Calculated properties

Crystal	Symmetry	Theory	Electronic heat capacity coefficient γ [mJ/(mol K²)]	experimental value
NbW₃S₃Se₅	No. 156	PBEsol+DMFT	7.84	-
Sc₄FeTe	No. 15	PBEsol+DMFT	10.944	-
Co4PtCu	Pmm2	PBEsol+DMFT	93.78	-
RuW₂N₃	No. 8	PBEsol+DMFT	4.734	-
IrPt₄Ni₃	No. 139	PBEsol+DMFT	45.344	-
Hf₄Fe₃Rh	No. 47	PBEsol+DMFT	20.656	-
NbW	No. 227	PBEsol+DMFT	2.986	-
Nb	No. 66	PBEsol+DMFT	2.760	Nb (Im-3m): Sommerfeld coefficient 7.9 mJ/(mol K²) (low-temperature calorimetry)